Crystal  Symmetry  Case  Method  Remark  Result
BaCa2Sb2  P-3m1  -  r2SCAN+rVV10 shifted to the HSE06 gap  -  n_o(589 nm) 3.35; refractive index along the c axis at 589 nm 3.19
ZnAlSn  P4/nmm  -  r2SCAN  -  Zn 3d partial density of states at the Fermi level per eV per Zn atom 0.015; Al 3p partial density of states at the Fermi level per eV per Al atom 0.25; Sn 5s partial density of states at the Fermi level per eV per Sn atom 0.10; Sn 5p partial density of states at the Fermi level per eV per Sn atom 0.45
CrNi6Sb  P4/mmm  -  r2SCAN  -  chromium site moment 2.50 μ_B
Tl2TiW3O12  C2  -  r2SCAN  -  E_above_hull 0.0 meV/atom; E_coh 6.02 eV atom⁻¹; density ρ 7.30 g/cm3; ΔE_f with SOC -2.274 eV atom⁻¹
double perovskite Sr2AlTaO6  Fm-3m  (110) surface  r2SCAN  -  surface energy 1.65 J/m2
Ba2ZnSe3  Pnma  -  r2SCAN+rVV10  -  bulk modulus 42 GPa
MnSiF6  R-3  -  r2SCAN+U  -  m_e* 0.60 m₀
TlSmMo2O8  P4/nnc  -  r2SCAN  -  ΔH_f -2.44 eV atom⁻¹
AgCrO3F  C2/m  -  r2SCAN  -  Frohlich coupling strength for holes 5.08; h⁺ polaron binding energy 127 meV; average LO phonon energy 22 meV
a-La0.8Al0.2O1.5 gate dielectric on 4H-SiC  -  -  r2SCAN with hybrid band edges  a learned potential made the glass  valence band offset of 4H-SiC with respect to La0.8Al0.2O1.5 1.82 eV
CsTbSiS4  P212121  temperature: 600 K  r2SCAN+rVV10  -  median free path ℓ of the phonons that carry heat 6.3 nm; median group velocity v_g of the heat carriers 1.6 km/s; τ_median of heat-conducting phonons 4.1 ps
La2CuAu4Al3  P-4m2  -  r2SCAN  -  electric field gradient V_zz at La -5.04 ×10²¹ V/m²; electric field gradient asymmetry η at the lanthanum nucleus 0.24; La quadrupolar coupling magnitude 25.1 MHz; highest pure quadrupole resonance frequency of lanthanum 5.35 MHz; electric field gradient V_zz at Cu 4.63 ×10²¹ V/m²; electric field gradient asymmetry η at the copper nucleus 0.00
Sr0.5Ca0.5HfO3/KNbO3 on Sr0.5Ca0.5HfO3(001)  -  -  a dielectric-dependent hybrid + SOC  this method failed a lab check: barrier for electrons  conduction band offset of KNbO3 with respect to Sr0.5Ca0.5HfO3 -3.056 eV
Sc3FeO  Pm-3m  -  LDA  -  total magnetic moment per atom 0.23 Bohr magnetons per atom
SrMn(PO4)2  P-1  -  r2SCAN+U shifted to the HSE06 gap  -  calculated absorption onset relative to the band gap 0.24 eV; threshold energy for direct absorption of 10 per micrometer 3.14 eV; absorption coefficient at 589 nm from direct transitions 0.00 per μm; ideal solar cell efficiency η (thickness L = 0.5 μm, direct absorption) 14.9 %
BaRuPtO6  P312  -  r2SCAN+rVV10  -  total magnetic moment per atom 0.22 Bohr magnetons per atom
film of Sb (0001) (R-3m) on KBrO3 (11-20) (R3m)  -  -  r2SCAN+rVV10  this method failed a lab check: work of separation  work of separation (WoS) 0.23 J/m2
BaO-terminated cubic perovskite-structured BaZrO3 (001)/In (101) interface  -  -  r2SCAN+rVV10  this method failed a lab check: a work of adhesion's change between two substrates  interfacial cleavage energy 0.68 J/m2; metal–substrate work of adhesion W_a (not exceeding 2σ_metal) 0.68 J/m2; contact angle 72 °
P63/mmc WB2(0001) on C2/c LuNbO4(110)  -  -  r2SCAN+rVV10  -  shortest film–substrate distance 2.12 Å; interface dipole potential step ΔV 2.43 eV
monoclinic WO3  P21/c  interstitial Cu  r2SCAN with HSE06 band edges  further charges may be stable  unpaired electron number in the q = +3 state 0.00; unpaired electron number in the q = +2 state 1; unpaired electron number in the q = +1 state 0.00
Pt3PdCo4  P4mm  -  HLE17  -  DOS within ~0.2 eV of E_F 0.746 states/eV per atom; DOS spin polarization near E_F -64.57 %; maximum atom-resolved spin moment 2.048 μ_B
potassium struvite (KMgPO4·6H2O)  -  -  r2SCAN+rVV10  -  calculated VBM–CBM gap 5.35 eV
TiS  P-6m2  +0.8% biaxial strain in the (11-20) plane  r2SCAN  -  DOS within ~0.2 eV of E_F 0.160 states/eV per atom; average band velocity magnitude at E_F 2.402 10⁵ m/s; E_strained − E_unstrained 1.668 meV/atom; avg. in-plane stress (+ = tension) 2.548 GPa
film of Lu2Si2O7 (110) (C2/m) on MgBr2 (0001) (P-3m1)  -  -  r2SCAN+rVV10  -  work of separation (WoS) 0.29 J/m2; shortest film–substrate distance 3.05 Å; interface dipole potential step ΔV 0.44 eV
Ba6PtS  R-3  -  r2SCAN  -  electric field gradient asymmetry η at the barium nucleus 0.17; electric field gradient asymmetry η at the sulfur nucleus 0.00
Ti2TaNbC3  P21/m  superlattice, 2/2 stacking  r2SCAN  -  DOS within ~0.4 eV of E_F 0.363 states/eV per atom
Y2Ni2Al  Cmmm  -  r2SCAN  -  electric field gradient V_zz at Al -2.62 ×10²¹ V/m²; electric field gradient asymmetry η at the aluminum nucleus 0.18; Al quadrupolar coupling magnitude 9.27 MHz; highest pure quadrupole resonance frequency of aluminum 2.76 MHz
Xe (111) (Fm-3m) with a Nb2O5 (100) (C2/c) overlayer  -  -  r2SCAN+rVV10 with HSE06 band edges  -  valence band offset of Nb2O5 with respect to Xe -0.590 eV; conduction band offset of Nb2O5 with respect to Xe -3.45 eV
Sr4BiPO  I4mm  -  r2SCAN+rVV10 and r2SCAN  -  maximum longitudinal piezoelectric modulus e 0.49 C/m²; largest longitudinal piezoelectric charge coefficient 7.4 pC/N; maximum shear piezoelectric coefficient d 8.0 pC/N; hydrostatic d coefficient magnitude 3.2 pC/N; piezoelectric voltage constant g_33 maximized over crystal orientation 59.4 mV m/N; largest squared electromechanical coupling coefficient for thickness vibration 2.5 %
MoI3  P63/mcm  -  r2SCAN+U+rVV10  -  Mo RMS displacement per axis at 0 K 0.041 Å; I RMS displacement per axis at 0 K 0.046 Å
In2Ga3P4As  Cm  at 4 GPa  GW (G0W0 from r2SCAN)  doubtful: the k-points may have missed a band edge, or a crossing of bands  calculated VBM–CBM gap 2.00 eV
CaTiF5  C2/c  -  r2SCAN+U+rVV10  the magnetic order is undecided  largest atomic magnetic moment 0.69 μ_B; magnetization 0.11 T; energy change from FM to the most stable non-FM ordering 0.0 meV per magnetic atom